According to r²SCAN, Y₂NiAuAl₆ in #99 has a crystal density of 5.32 g cm⁻³, an E_hull (compound itself excluded from the hull) of 28 meV/atom, an atomization energy per atom of 4.40 eV/atom and a density of states at the Fermi level of 0.36 per eV per atom.